Simulation summary

Formula, Space group, Theory, Result
Ta5Mo, P-3m1, r2SCAN meta-GGA, volume of the conventional unit cell (6 atoms) 105.9 Å³
tetragonal Ba3GeTc2O9, #123, r2SCAN meta-GGA, volume of the conventional unit cell (Z = 2) 383.1 Å³; volume per atom 12.77 Å³
tetragonal TbPdSb2, #129, r2SCAN meta-GGA, cell volume 188.0 Å³; number of formula units Z 2
VWB2, Amm2, DFT (PBEsol), unit-cell volume (Z = 2) 76.66 Å³; volume per atom 9.582 Å³
AuSiAs, R3m, r2SCAN meta-GGA, "cell volume V (hexagonal axes, 9 atoms) 203.8 Å³"
monoclinic Ca2Cu4Se3S, #8, r2SCAN meta-GGA, unit cell volume 378.1 Å³; number of atoms in the cell 20; volume per atom 18.91 Å³
orthorhombic LuFeB2, #62, r2SCAN meta-GGA, unit-cell volume 177.4 Å³; number of atoms in the cell 16
cubic NbAl3, #221, DFT-LDA, unit-cell volume (4 atoms) 60.78 Å³
trigonal Pb3GeSn2, #156, r2SCAN meta-GGA, volume of the unit cell (12 atoms) 435.3 Å³
WC-type MoC, -, DFT (PBE), unit-cell volume (2 atoms) 20.75 Å³
tetragonal RbInTe2, #140, r2SCAN meta-GGA, unit cell volume (16 atoms) 599.0 Å³; volume per atom 37.44 Å³
hexagonal ZnO, #186, DFT (PBEsol), unit cell volume (Z = 4) 94.17 Å³
ε1-Cu3Ge, Pmmn, r2SCAN meta-GGA, volume of the conventional unit cell 98.96 Å³; number of formula units Z 2
AgInCr2O8, I-4, PET-OMAD-S (machine-learned potential), cell volume 271.0 Å³; number of formula units Z 2
tetragonal Y2SiSe, #141, r2SCAN meta-GGA, cell volume (16 atoms) 395.4 Å³
rhombohedral SrAl2SnO6, #148, r2SCAN meta-GGA, volume of the conventional unit cell (hexagonal axes) 398.5 Å³; number of formula units Z 3
CuGa2O4, I41/amd, r2SCAN+U, unit cell volume (Z = 4) 285.9 Å³
AuIn2SnBi, P3m1, PET-OMat-S (machine-learned potential), cell volume V 142.3 Å³; number of atoms in the cell 5
tetragonal Cs4BiSbCl12, #123, r2SCAN+rVV10, unit cell volume (18 atoms) 558.5 Å³; volume per atom 31.03 Å³
rhombohedral Na3HS, #167, rev-vdW-DF2, unit-cell volume (hexagonal axes) 525.3 Å³; number of formula units Z 6
Sc2SiGeO7, Cm, rigid-ion Morse (force field), volume of the unit cell 266.9 Å³; number of formula units Z 2
orthorhombic ScFe4Si2, #58, r2SCAN meta-GGA, unit cell volume 184.5 Å³; number of formula units Z 2
tetragonal Y2PoTe, #123, optB86b-vdW, cell volume (Z = 1) 119.7 Å³
orthorhombic RbYOTe, #25, MACE-MPA-0 (machine-learned potential), volume of the conventional unit cell (4 atoms) 136.8 Å³